{"compound": "C₂H₁₀K₄N₂OPbSe₄", "space_group": "#2", "method": "HSE06", "calculated minimum direct band gap [eV]": 2.23, "calculated band gap with SOC [eV]": 2.19, "calculated smallest direct gap including spin–orbit coupling (SOC) [eV]": 2.19}
{"compound": "K₂BeSnSe₄", "space_group": "#82", "method": "r2SCAN+rVV10", "calculated minimum direct band gap [eV]": 2.17, "calculated band gap with SOC [eV]": 2.14}
{"compound": "NaFeZr2F11", "space_group": "C2/m", "method": "HSE06", "calculated minimum direct band gap [eV]": 3.80}
{"compound": "K₂LaIO₆", "space_group": "#225", "method": "HSE06", "calculated minimum direct band gap [eV]": 4.36, "calculated band gap with SOC [eV]": 4.34, "calculated smallest direct gap including spin–orbit coupling (SOC) [eV]": 4.37}